Calculated properties

When Ir₃RhY₂ (R3̄m, #166) is calculated with SOGGA11, the unit-cell volume (hexagonal axes) is 324.1 Å³, the number of atoms in the cell is 18 and the volume per atom is 18.01 Å³.

When HgMgS₂ (R3m, #160) is calculated with DFT-PBE, the volume of the unit cell (hexagonal axes) is 299.2 Å³ and the number of atoms in the cell is 12.

When CaCuPt₃Sr (R3m, #160) is calculated with DFT-r2SCAN, the cell volume V (hexagonal axes, 18 atoms) is 337.4 Å³ and the volume per atom is 18.74 Å³.

When Ta6AuC5 (P63/mmc) is calculated with DFT-r2SCAN, the unit cell volume is 295.9 Å³ and the number of atoms in the cell is 24.